Simulation summary

crystal  space group  theory  result
ZnCaAsCl  R-3m, #166  r2SCAN+D3(BJ)  unit cell volume (hexagonal axes, Z = 6) 550.0 Å³; volume per atom 22.92 Å³
C2H4N2Te2  P21/c  rVV10  cell volume V 317.2 Å³; number of atoms in the cell 20; volume per atom 15.86 Å³
Zr2S3Se  Fmm2, #42  rVV10  volume of the unit cell 469.0 Å³; number of formula units Z 4
Al6ThSmLa  P6mm, #183  PBEsol  cell volume V (Z = 1) 201.3 Å³; volume per atom 22.37 Å³
W2CaSi2C  P4/mmm, #123  r2SCAN  volume of the unit cell 95.28 Å³; number of formula units Z 1
Fe3Co2Ni3  P-4m2  PBEsol  unit cell volume (8 atoms) 86.24 Å³
YPt2Ge  Pnma  r2SCAN+SOC  cell volume V 290.6 Å³; number of formula units Z 4
AlGaInP3  Imm2, #44  GFN1-xTB (tight binding)  volume of the conventional unit cell (Z = 2) 277.7 Å³
HfSiC2  P3m1  PBEsol  cell volume 155.4 Å³; number of formula units Z 3
AlNb3  P4/mmm, #123  HSE03  unit cell volume (Z = 1) 69.29 Å³
Cs5Nb2S4Cl9  Immm  PBE  volume of the unit cell (Z = 2) 1320 Å³; volume per atom 33.01 Å³
Al2CoFe4  R-3m, #166  PBEsol  unit cell volume (hexagonal axes, Z = 3) 235.4 Å³
SnCaLi2S4  I-42m, #121  r2SCAN  conventional cell volume 344.3 Å³; number of formula units Z 2; volume per atom 21.52 Å³
Pd3Mg2O8  C2/m, #12  r2SCAN  volume of the conventional unit cell (26 atoms) 294.1 Å³; volume per atom 11.31 Å³
ordered Sr0.5Ca0.5  P-6m2, #187  PBE  cell volume (2 atoms) 97.16 Å³
Cd3Zn2TeSe4  Imm2  r2SCAN+rVV10  volume of the conventional unit cell 536.8 Å³; number of atoms in the cell 20
NiLa2Ge3  Fmmm, #69  r2SCAN  unit cell volume 1071 Å³; number of atoms in the cell 48; volume per atom 22.31 Å³
A15 AuTa3  -  LDA  unit cell volume 134.6 Å³; number of formula units Z 2
Ba2Pd3  Cmce  r2SCAN  cell volume V (20 atoms) 509.2 Å³
MoVTi2C4  C2/m, #12  HSE06  unit cell volume 154.0 Å³; number of formula units Z 2; volume per atom 9.628 Å³
Rh2BaGe2  I4/mmm, #139  PBEsol  conventional cell volume 204.2 Å³; number of atoms in the cell 10
TiKS2  R-3m, #166  r2SCAN+rVV10  unit cell volume (hexagonal axes) 247.7 Å³; number of formula units Z 3
NbOF3  P4_2/mnm, #136  r2SCAN+rVV10  unit-cell volume 262.4 Å³; number of formula units Z 4
Ti2CaSrN4  P4/nmm, #129  r2SCAN  cell volume V 223.7 Å³; number of formula units Z 2
alpha-PbO2-type GeO2  Pbcn  r2SCAN+D3(BJ)-ATM  unit-cell volume 109.0 Å³; number of atoms in the cell 12; volume per atom 9.082 Å³
GaScN2  R-3m, #166  PBEsol  unit cell volume (hexagonal axes) 123.2 Å³; number of formula units Z 3
Be2PN3  Cmc2_1, #36  PET-OMat-S (machine-learned potential)  volume of the conventional unit cell (24 atoms) 190.6 Å³; volume per atom 7.940 Å³
HgCu2GeTeSSe2  P1, #1  PBEsol  unit cell volume 184.8 Å³; number of atoms in the cell 8; volume per atom 23.11 Å³
CuTa  P4/mmm, #123  PBEsol  volume of the unit cell 29.22 Å³; number of formula units Z 1
CuPt2Ba3  Pnma, #62  r2SCAN  unit cell volume (Z = 4) 725.5 Å³
GaNi2Sc2  Immm, #71  PBEsol  unit cell volume 154.4 Å³; number of atoms in the cell 10
NiCo5  P-62m, #189  r2SCAN  cell volume V (Z = 1) 63.54 Å³